DFT results

| Formula | Symmetry | Method | Mean atomic volume [Å³/atom] |
|---|---|---|---|
| monoclinic Hg2Zn4S2Te3Se | Cm | DFT-PBEsol | 26 |